First-principles data

Mg2Cd2S2TeSe (P4/mmm); r2SCAN meta-GGA; volume of the unit cell 177.0 Å³; number of formula units Z 1; volume per atom 22.13 Å³
4H-germanium; DFT (PBEsol); volume of the conventional unit cell 187.8 Å³; number of atoms in the cell 8; volume per atom 23.47 Å³
Cd5ZnS4Te2 (P3m1); r2SCAN meta-GGA; cell volume (Z = 1) 327.6 Å³
Fe2Co3Ni3 (P4mm); DFT (PBEsol); cell volume (Z = 1) 84.58 Å³
Al2GaB3N3P3 (P31m); CHGNet 0.3.0 (machine-learned potential); cell volume V 145.3 Å³; number of atoms in the cell 12
Ru2Rh4CoCu (C222); HSE06 hybrid DFT (remark: doubtful); unit cell volume 213.4 Å³; number of atoms in the cell 16
TaCd6Al2 (I4/mmm); r2SCAN meta-GGA; unit cell volume (Z = 2) 355.5 Å³
Ag2TiN2 (P-3m1); r2SCAN meta-GGA; unit cell volume 62.33 Å³; number of formula units Z 1
Ca5H (R-3m); r²SCAN+rVV10; unit cell volume (hexagonal axes) 605.9 Å³; number of formula units Z 3; volume per atom 33.66 Å³
YPo (Fm-3m); rev-vdW-DF2; volume of the conventional unit cell (8 atoms) 253.4 Å³
Ga3Te4 (C2/m); r2SCAN meta-GGA; cell volume V 413.6 Å³; number of formula units Z 2
Sr2MoWO6 (P-1); HISS; cell volume 124.7 Å³; number of formula units Z 1; volume per atom 12.47 Å³
Pt5Al (P4/mmm); MS1; conventional cell volume 87.20 Å³; number of formula units Z 1
calcium iodide (CaI2) (R-3m); r²SCAN+D4; volume of the conventional unit cell (hexagonal axes, 9 atoms) 372.3 Å³
MgAs2O6 (C2/c); HSE06 hybrid DFT; unit-cell volume (36 atoms) 466.2 Å³; volume per atom 12.95 Å³
Ti3NiSi8 (Amm2); r2SCAN meta-GGA; unit-cell volume (Z = 2) 344.4 Å³
β-ditantalum nitride; r2SCAN meta-GGA; unit cell volume 119.5 Å³; number of formula units Z 3
Cu24Al7Si (Imm2); r2SCAN meta-GGA; conventional cell volume 767.4 Å³; number of atoms in the cell 64
TiMoCo2 (Cmmm); DFT-LDA; unit cell volume 97.47 Å³; number of atoms in the cell 8; volume per atom 12.18 Å³
DyAgSb2 (P4/nmm); r2SCAN meta-GGA; cell volume (8 atoms) 195.7 Å³
Ti6CuTe2 (P-62m); PET-MAD-S 1.6 (machine-learned potential); volume of the conventional unit cell (Z = 1) 158.7 Å³
LaYCo2O6 (R32); CHGNet 0.3.0 (machine-learned potential); volume of the unit cell (hexagonal axes, Z = 3) 341.1 Å³; volume per atom 11.37 Å³
Ca2AuGe2 (C2/m); DFT (PBEsol); unit cell volume 440.0 Å³; number of formula units Z 4; volume per atom 22.00 Å³
SrCa3Sb4N4 (Cm); HSE06 hybrid DFT; unit cell volume 516.5 Å³; number of atoms in the cell 24; volume per atom 21.52 Å³
Co2NiSiO4 (Fmm2); PET-OMat-S (machine-learned potential); volume of the unit cell 369.0 Å³; number of formula units Z 4
BeZn4Se4Te (Cm); HSE06 hybrid DFT; cell volume V 457.4 Å³; number of atoms in the cell 20; volume per atom 22.87 Å³
BaFe2PAs (I4mm); DFT (PBEsol); unit cell volume (10 atoms) 182.2 Å³
Dy3Ni6Al2 (Im-3m); r2SCAN meta-GGA; cell volume 692.6 Å³; number of formula units Z 4; volume per atom 15.74 Å³
Ga2AlPAs2 (P3m1); GFN1-xTB (tight binding); unit cell volume (Z = 1) 136.6 Å³
RhVS4 (Pca2_1); r²SCAN+rVV10; unit cell volume (Z = 4) 396.2 Å³; volume per atom 16.51 Å³
InGaAlP3 (P3m1); PET-OMAD-S (machine-learned potential); cell volume V 131.6 Å³; number of atoms in the cell 6
Ir8Ge (I4/mmm); r2SCAN meta-GGA; volume of the conventional unit cell 258.7 Å³; number of atoms in the cell 18